First-principles data

DFT-r2SCAN predicts that FeSb2O6 [P4_2/mnm] (remark: the magnetic order is undecided) has a total magnetic moment per formula unit of 4.13 μB. DFT-PBE predicts that VB2C2 [Pbam] has a total magnetic moment of 0.00 μB per formula unit. HSE06+D3 gives Cd3Zn2TeSe4 [Imm2] a net moment per formula unit of 0.00 μB. DFT-r2SCAN predicts that La2MgFeO6 [C2/m] has a total magnetization of 0.00 μB per formula unit. DFT-r2SCAN gives Li8NbO6 [P-1] a magnetic moment of 0.00 μB/formula unit. DFT-HSE06 gives Ca8Mn8AlSi7O32 [P1] (remark: the magnetic order is undecided) a net magnetisation per formula unit of 9.00 Bohr magnetons. r²SCAN+U predicts that Cu3NiO4 [P-1] has a total magnetic moment of 0.00 μB/formula unit. r²SCAN+rVV10 gives RbScVF6 [Imma] a total magnetic moment of 0.00 μB/formula unit. DFT-r2SCAN predicts that rutile CrO2 [P4_2/mnm] (remark: not the ground state) has a net moment per formula unit of 0.00 μB. r²SCAN+D4 gives TeIBr [P2_1] a magnetic moment of 0.00 μB per formula unit. DFT-r2SCAN predicts that Ru5CoPd3Pt [Pmm2] (remark: doubtful; another spin order may be lower) has a magnetic moment of 3.35 μB per formula unit. r²SCAN+U gives SnV9O25 [P-1] (remark: the magnetic order is undecided) a total magnetic moment of 1.00 μB per formula unit. DFT-PBE predicts that CoAlCu2 [P4mm] has a total spin moment per formula unit of 0.15 μB. HSEsol gives RbTlCl2 [Fm-3m] a total magnetic moment of 0.00 μB per formula unit. DFT-r2SCAN predicts that YBi4 [R-3m] has a magnetic moment per formula unit of 0.00 μB. r²SCAN+rVV10 predicts that MgCd2S3 [Cmc21] has a magnetic moment of 0.00 μB/formula unit.